First-principles data

Calculations on NiSeO2 [P1] with r²SCAN+U yield a hole mass (at 16° from [01−1]) of 3.2 m_e, a hole mass (at 10° from the normal to the bc plane) of 6.5 m_e and a hole mass (at 17° from [011]) of 16 m_e.

Calculations on Mg2MnCdSeTe3 [Pm] with rSCAN (remark: not the ground state) yield a net magnetic moment of 0.62 μB per atom.

Calculations on Dy_La in monoclinic LaTaO₄ (optimal growth conditions for forming the defect) with r²SCAN with HSE06 band edges (remark: further charges may be stable) yield a formation energy with Fermi level at valence band top (charge 0) of 0.48 eV.

Calculations on a substitutionally disordered alloy of Ca₀.₅₀₈Ba₀.₄₉₂O [Fm3̄m] with r2SCAN yield a mixing energy of 105.5 meV/atom, an interaction parameter of 0.844 eV per shared site, a density of 4.92 g/cm³ and a volume above Vegard's law of 1.9 %.

Calculations on Ca₂CoScO₆ [P2₁/c] with r²SCAN+U yield a quadrupole coupling size (Co) of 164 MHz, a highest NQR line (Co) of 34.4 MHz, a field gradient Vzz (Sc) of -0.90 ×10²¹ V/m², a field gradient's asymmetry (Sc) of 0.56, a quadrupole coupling size (Sc) of 4.81 MHz and a highest NQR line (Sc) of 0.998 MHz.

Calculations on the rutile IrO₂(110)/hexagonal SrTa₄O₁₁(101̄2) contact with r²SCAN+rVV10 with HSE06 band edges (remark: this method failed a lab check: a barrier's change between two metals on one substrate) yield an electron barrier of 2.80 eV and a hole barrier of 2.11 eV.

With r2SCAN, we obtain for AgAu₄Zn₈ [Pmm2] a states at the Fermi level of 0.25 per eV per atom.

Calculations on C₁₃H₈CuN₇S [P2₁/m] with r²SCAN+rVV10 yield a quadrupole coupling size (S) of 36.1 MHz and a highest NQR line (S) of 18.2 MHz.

Calculations on CaAuF₆ [P1̄] with r2SCAN yield a shear modulus of 20.8 GPa, a Young's modulus of 53.3 GPa, a Poisson ratio of 0.28, a density of 5.18 g/cm³, a hydrostatic bulk modulus of 36.7 GPa and a universal anisotropy index of 5.7.

With r²SCAN+U, we obtain for La₅CoRe₃O₁₆ [P1̄] an elastic constant (C11) of 234 GPa, an elastic constant (C12) of 118 GPa, an elastic constant (C13) of 120 GPa, an elastic constant (C22) of 234 GPa, an elastic constant (C23) of 123 GPa and an elastic constant (C33) of 192 GPa.

With PBEsol, we obtain for the (001) facet of rocksalt PbPo (film 16.4 angstroms in thickness) a surface ionization energy of 4.49 eV.

Calculations on a-Al₀.₅Sr₀.₃₂Ti₀.₁₈O₁.₄₃ with r²SCAN+rVV10 (remark: a learned potential made the glass; this method failed its lab check; its conductivities tend to be low) yield a Allen-Feldman thermal conductivity (600 K) of 0.974 W/(m K).